DFT results

r2SCAN predicts that Ba4CaSb3O12 in #229 has an asymmetry parameter of the electric field gradient at Sb of 0.00, a magnitude of CQ(Sb) of 326 MHz and a position of the highest-frequency peak in the antimony NQR spectrum of 97.8 MHz.

PBEsol predicts that BiInAsP in #160 (periodic 4/4 multilayer) has an enthalpy of formation of 0.08 eV per atom.

rev-vdW-DF2 predicts that Nb3TeI7 in #156 (+0.8% [11-20] uniaxial strain) has a calculated E_gap of 0.43 eV.

r2SCAN+U predicts that Mn2ZrGe4O12 in #125 has a ⟨q_Bader⟩(Mn) of 1.58 e, a ⟨q_Bader⟩(Zr) of 2.76 e, a ⟨q_Bader⟩(Ge) of 2.50 e and a ⟨q_Bader⟩(O) of -1.33 e.

r2SCAN predicts that LiSrP in P63/mmc has a Li-projected mean phonon frequency of 350 cm^-1, a Sr-projected mean phonon frequency of 108 cm^-1 and a P-projected mean phonon frequency of 205 cm^-1.

r2SCAN predicts that a (001)-oriented surface of SbO(SO4) in #2 (terminated by half a layer of Sb over O) has a surface energy per unit area of 0.20 J/m^2.

r2SCAN+U gives inverse spinel CoGa2O4 in #74 a mean Co spin moment together with the spin it induces in its surroundings of 3 Bohr magnetons.

r2SCAN gives Ba3Co(CN)3(11-20) in #176 (terminated by N over Ba, CN and Ba) a direction-averaged surface stress (tensile positive) of 0.7 N/m.

optB88-vdW predicts that La4N2Te3 in #15 (remark: doubtful) has a hole effective mass (harmonic mean over directions) of 0.831 m_0.

r2SCAN+U predicts that BiVSbO6 in #15 has a mean V spin moment together with the spin it induces in its surroundings of 1 Bohr magnetons.

r2SCAN+rVV10 with HSE06 band edges predicts that CaO2H2(0001) (P-3m1) on top of NaF(100) (Fm-3m) has a valence-band offset (CaO2H2 minus NaF) of 1.80 eV and a conduction-band offset (CaO2H2 minus NaF) of -0.90 eV.

Experimentally, CdSe (P63mc) at ambient pressure has a band gap of 1.74 eV (300 K). HSE06 gives CdSe in #225 (at 1 GPa) (remark: doubtful) a calculated min. direct gap of 1.898 eV.

r2SCAN predicts that ZrGe/SiGe(110) has an interfacial energy γ of 1.19 J/m^2.

HSE06 predicts that BaSrBiVO6 in R3 (on the lattice of BaSrBiSbO6) has a ⟨dNN⟩ of 2.063 Å and a mean V-site bond distance (CN = 6) of 1.949 Å.

r2SCAN+rVV10 gives HfSSe on MoSSe an E_bind of 15.7 meV/Å^2, an interfacial distance of 3.51 Å and an interface dipole (ID) of 0.0553 eV.

r2SCAN+U gives AgV2O6 in #2 an enthalpy of formation of -1.86 eV per atom.

r2SCAN+rVV10 gives a film of In(101) (I4/mmm) on Al(100) (Fm-3m), lattice match 4 an interface separation energy of 1.26 J/m^2, a shortest distance across the interface of 2.96 Å and a junction contact potential of -0.336 eV.

r2SCAN gives ZrAgAuIn in F-43m a ⟨q_Bader⟩(Zr) of 1.63 e, a ⟨q_Bader⟩(Ag) of -0.65 e, a ⟨q_Bader⟩(Au) of -1.29 e and a ⟨q_Bader⟩(In) of 0.32 e.

r2SCAN gives Zr3Ni2PdAl3(10-10) in #189 (terminated by ZrPdAl over Al) a WF of 4.41 eV.

PBEsol0 gives ZnGeS2 in #160 a calculated E_gap of 2.38 eV.

r2SCAN gives Cu3O3F in #2 a stiffness coefficient c44 of 11.2 GPa, a stiffness coefficient c55 of 30.0 GPa, a stiffness coefficient c66 of 43.4 GPa, a stiffness coefficient c14 of -2.2 GPa, a stiffness coefficient c15 of 11.9 GPa and a stiffness coefficient c16 of 2.2 GPa.

HSE06 gives L12 PtNi3 (+1.5% biaxial strain parallel to (001)) a density of states within about 0.2 eV of the Fermi energy of 0.417 states/eV per atom, a spin polarization ratio near the Fermi energy of -32.96 %, a largest local magnetic moment (spin contribution) of 0.985 Bohr magnetons, an energy difference ΔE with respect to the unstrained lattice of 1.714 meV per atom and an average in-plane normal stress (+ tensile, − compressive) of 1.792 GPa.

r2SCAN gives PtAg2Cu in #65 a room-temperature resistivity of 3.8 μΩ cm.

r2SCAN+rVV10 gives CuAu-ordered CuInTe2 a nearest-neighbour bond length d(Cu–Te) of 2.57 Å and a nearest-neighbour bond length d(In–Te) of 2.81 Å.

r2SCAN+U gives double perovskite La2NiMnO6 in #14 (at a temperature of 600 K) a cubic anharmonicity of the forces at classical thermal amplitudes as a percentage of the harmonic term of 20, a percentage contribution of four-phonon processes to the scattering of heat-carrying phonons of 15 and a percentage contribution of tunneling to thermal conductivity of 28.

PBEsol predicts that an As_{Ge} center (next to 2 Ge, 3 Si and 5 W) in W4MoGe5Si5 in #1 (1 of 10 replaced) has an energy of substitution of 0.35 eV.

r2SCAN+rVV10 shifted to the HSE06 gap predicts that ordered SrTe0.5S0.5 in #194 has a n∞ of 2.23, a clamped-ion dielectric permittivity ε(∞) of 4.98, a RI at 589 nm of 2.37, a birefringence in the long-wavelength limit of 0.022, a Δn(589 nm) of 0.009 and a lowest photon energy with direct absorption coefficient α_dir ≥ 1 μm⁻¹ of 3.08 eV.

r2SCAN with HSE06 band edges gives a Pm_{Sn} center in TiSn9O20 in #12 (atomic position 4i: 0.2, 0, 0.2) (remark: further charges may be stable; 4f levels left out) an E(0/-) - E_VBM of 0.84 eV and an E_CBM - E(0/-) of 2.43 eV.

r2SCAN predicts that Y2Ag2SeS3 in #8 (remark: signs depend on the cell's orientation) has a Pockels coefficient r31 of -0.26 pm/V, a Pockels coefficient r62 of 0.25 pm/V, a Pockels coefficient r23 of -0.12 pm/V and a Pockels coefficient r21 of -0.03 pm/V.

r2SCAN predicts that TiVWAl in #216 has an imaginary part of the interband dielectric function at 3 eV of 20 and an imaginary part of the interband dielectric function at 5 eV of 11.

r2SCAN gives Y3SiN in Cmcm a slope of ln(magnetic moment) vs. ln(volume) of -0.12 and a B of 94.8 GPa.

r2SCAN predicts that TiRu6Ga5 in #65 has a real dielectric function ε1(633 nm) of 7.2 and an ε2 at 633 nm of 10.